Computed values

At the r²SCAN level, a neutral vacancy on the Nb sublattice in Fe2Nb in Fd-3m, cubic (Fe-rich environment, 24 atoms per supercell) shows a formation enthalpy of 2.9 eV. At the r²SCAN level, AuCu2Sc in Pmmn, orthorhombic shows a 44 component of the elastic stiffness tensor in Voigt notation of 54.6 GPa, a 55 component of the elastic stiffness tensor in Voigt notation of 8.5 GPa and a 66 component of the elastic stiffness tensor in Voigt notation of 36.0 GPa. According to r²SCAN, BaCu2Zn in Pmmn, orthorhombic has a volume of 22 Å^3/atom. At the GGA-PBEsol level, AsO4Y in I41/a, tetragonal (at the lattice parameters of ScAsO4) shows a lowest zone-center optical phonon frequency (negative if imaginary) of 150.2 1/cm. At the DD-r2SCANH with spin-orbit coupling level, Ag2GeRaS4 in I222, orthorhombic shows a calculated E_gap of 2.2 eV. According to r2SCAN with HSE06 band edges, substitutional O on the F site in F3Rh in R-3c, rhombohedral has an acceptor ionization energy (-1/0) of 2.59 eV and a (-1/0) charge transition level below the CBM of 0.56 eV. According to WC, InGa3P2As2 in R3m has a volume of 23 Å^3/atom. At the HSE06+SOC level, electrons as charge carriers in AlAsO4 in I-4, tetragonal shows a maximum power factor divided by relaxation time at room temperature of 3.0 ×10¹⁰ W/(m K² s), a maximum power factor divided by relaxation time at 600 K of 8.4 ×10¹⁰ W/(m K² s) and a maximum power factor divided by relaxation time at 900 K of 15 ×10¹⁰ W/(m K² s). At the r²SCAN level, Sr2Cu2TeO6Br2 in P21/c shows a 46 component of the elastic stiffness tensor in Voigt notation of -2.2 GPa. At the MACE-MPA-0 (machine-learned potential) level, AgSnZr2 in I4/mmm, tetragonal shows a bulk elastic modulus of 106 GPa. At the AM05 level, Ca3TaO6 in C2/m (+1.5% biaxial strain in the (100) plane) shows a calculated E_gap of 0.0 eV. At the r²SCAN level, NiPt5 in C2/m, monoclinic shows a per-atom electron population of the occupied Ni(3d) states of 8.6, an occupied Ni 3d band centre relative to E_F of -2.54 eV, a per-atom electron population of the occupied Pt(5d) states of 9.0 and an occupied Pt 5d band centre relative to E_F of -3.49 eV.